Computed values

Q: What does r²SCAN give for PrSF [P4/nmm] (at 300 kelvin)?
A: The lattice thermal conductivity κ_L in the a direction is 5.8 W/mK, the κ_lat (b axis) is 5.8 W/mK and the κ_L along c is 5.1 W/mK.

Q: What does r2SCAN+U give for CsPdPuCl6 [P312]?
A: The electric field gradient V_zz at Cs is -6.23 ×10²¹ V/m², the EFG asymmetry (Cs) is 0.10, the size of the Cs NMR quadrupolar coupling C_Q is 0.517 MHz, the highest zero-field quadrupole resonance frequency of the Cs nuclei is 0.111 MHz, the electric field gradient V_zz at Cl is 8.90 ×10²¹ V/m² and the EFG asymmetry (Cl) is 0.57.

Q: What does r²SCAN give for Nb5ZnSn3 [P63/mcm]?
A: The electric field gradient V_zz at Zn is -0.57 ×10²¹ V/m², the EFG asymmetry (Zn) is 0.00, the size of the Zn NMR quadrupolar coupling C_Q is 1.68 MHz, the highest zero-field quadrupole resonance frequency of the Zn nuclei is 0.504 MHz, the electric field gradient V_zz at Sn is 8.04 ×10²¹ V/m² and the EFG asymmetry (Sn) is 0.81.

Q: What does r²SCAN give for Mn3Co4Ga [I4/mmm]?
A: The formation enthalpy is -0.16 eV per atom.

Task: estimate the r2SCAN with HSE06 band edges result for a N dopant on an O site (NO) in thortveitite-type In2Si2O7 (Wyckoff position 8j (0.23, 0.16, 0.22)) (remark: further charges may be stable).
Answer: (+3/+2) defect level below the bottom of the conduction band 3.77 eV, (+2/0) defect level above the top of the valence band 1.25 eV, (+2/0) defect level below the bottom of the conduction band 3.47 eV, (0/-1) defect level above the top of the valence band 2.91 eV and (0/-1) defect level below the bottom of the conduction band 1.80 eV

Task: estimate the r2SCAN+rVV10 result for GeI3Br4 [Amm2].
Answer: electronic density of states N(E_F) with SO coupling 0.07 per eV per atom

Task: estimate the r2SCAN+rVV10 with HSE06 band edges result for a bilayer with MgBr2 on top of ZrS2.
Answer: conduction band offset (MgBr2 relative to ZrS2) 2.88 eV

Task: estimate the r²SCAN result for CuBe2BS4 [I-42m].
Answer: D_calc 3.21 g/cc, decomposition energy (negative if stable) 0 meV/atom and E_coh 4.52 eV per atom

Task: estimate the r2SCAN + spin-orbit coupling result for n-type conduction in wurtzite AlAs [P63mc].
Answer: thermoelectric power at 600 K and a carrier density of 1e+18 cm⁻³ -679 μV/K, thermoelectric power at 600 K and a carrier density of 1e+19 cm⁻³ -481 μV/K, thermoelectric power at 600 K and a carrier density of 1e+20 cm⁻³ -285 μV/K and thermoelectric power at 600 K and a carrier density of 1e+21 cm⁻³ -110 μV/K

Task: estimate the HSE result for EuYSi4N7 [P63mc].
Answer: optical permittivity ε_opt 4.79, index of refraction (n) 2.19, Δn 0.002, reflectivity below the band gap 0.139 and electronic polarisability 20.4 Å³ per formula unit

Task: estimate the r²SCAN result for TiCuSn [P63mc].
Answer: size of the Cu NMR quadrupolar coupling C_Q 2.04 MHz, highest zero-field quadrupole resonance frequency of the Cu nuclei 1.03 MHz, electric field gradient V_zz at Sn 8.51 ×10²¹ V/m² and EFG asymmetry (Sn) 0.02

Task: estimate the LDA result for TiNiP [P63/mmc].
Answer: volume 12.5 A^3/atom

Task: estimate the HSE result for MgGaAlSeS2Te [P1] ((001)-plane biaxial strain: +0.8%).
Answer: calculated direct band gap 3.002 eV, strain energy 0.460 meV/atom and average in-plane stress (tensile positive) 0.356 GPa

Task: estimate the r²SCAN result for Ti3O3N2 [Cmcm].
Answer: shear elastic modulus 91.8 GPa, Young's modulus E 238 GPa, Poisson ratio (ν) 0.30, D_calc 3.99 g/cc, K 195 GPa and universal anisotropy factor A_U 0.65

Task: estimate the PET-OMat-S (machine-learned potential) result for Sc2Hf2Pd9Pt3 [Cm].
Answer: volume 16.1 A^3/atom

Task: estimate the r²SCAN result for SrCdOS [P63mc].
Answer: hole eff. mass (ab plane) 1.0 m_e and hole effective mass along the c axis 2.2 m_e

Task: estimate the r2SCAN+rVV10 result for Cu2CrSe4 [P-42m].
Answer: formation energy relative to the convex hull 152 meV/atom, E_coh 3.55 eV per atom and D_calc 5.27 g/cc

Task: estimate the r²SCAN result for Mn2InMo3Se8 [R-3m].
Answer: bulk modulus 68 GPa

Q: What does r2SCAN+rVV10 give for the (111) surface of BaSe2 [C2/c] (ending in Se over Ba, Se and Se)?
A: The outward relaxation of surface Se atoms relative to the slab center is 0.10 Å.

Q: What does HSE give for CrTiSnO6 [P42nm]?
A: The calculated band-gap energy is 1.89 eV.

Q: What does r2SCAN0 give for CaCdO2 [P4/mmm]?
A: The magnetic moment is 0.00 μ_B/atom.

Task: estimate the r²SCAN result for MgCdS2 [I41/amd].
Answer: m_e* (∥ ab) 0.27 m_e and c-axis electron effective mass 0.58 m_e

Task: estimate the r2SCAN+U result for AlCr7O12 [P3].
Answer: calculated band-gap energy 2.62 eV

Task: estimate the r2SCAN+U+rVV10 result for Tl3FeCl5 [I422].
Answer: mean net atomic charge of Tl from Bader analysis 0.76 e, mean net atomic charge of Fe from Bader analysis 1.30 e and mean net atomic charge of Cl from Bader analysis -0.72 e

Task: estimate the GGA-PBEsol result for the (11-20) surface plane of Zr4InC2S [P-6m2] (6.7 Å thick film).
Answer: WF 3.25 eV

Task: estimate the r2SCAN+rVV10 result for BaF2(111)/Pd(111) (remark: this method missed its lab check).
Answer: out-of-plane ε_∞ of the film 2.30

Task: estimate the r2SCAN+D3(BJ) result for Zr2Pd3Te10 [P-1] (remark: doubtful: the average over energy may be far from the value at the Fermi level itself, and can even change the other way).
Answer: DOS near E_F (about ±0.4 eV) 0.450 states/eV per atom

Task: estimate the r2SCAN+rVV10 and r2SCAN result for W3MoSe8 [P-6m2].
Answer: largest longitudinal piezoelectric stress constant 0.04 C/m², effective d_33 along the optimum direction 0.3 pC/N, maximum shear piezoelectric response d_shear 0.6 pC/N, magnitude of the hydrostatic piezoelectric coefficient d_h 0.0 pC/N, largest longitudinal piezoelectric voltage constant 2.1 mV m/N and highest electromechanical coupling constant K² (thickness mode) 0.0 %

Task: estimate the r²SCAN result for Y2ScNi [Pnma].
Answer: formation enthalpy -0.20 eV per atom

Task: estimate the r²SCAN result for Pt2Sc2O7 [Fd-3m].
Answer: formation enthalpy -2.15 eV per atom

Q: What does optB88-vdW give for Pb4CGe3 [P3m1]?
A: The volume is 28.3 A^3/atom.

Q: What does r2SCAN + spin-orbit coupling give for Rb4Mg3SnCl12 [Im-3m]?
A: The hole-band spin splitting is 0.00 meV, the spin-splitting coefficient α_VB is 0.00 eV Å, the CB spin splitting is 0.00 meV and the k-linear conduction-band spin-splitting coefficient is 0.00 eV Å.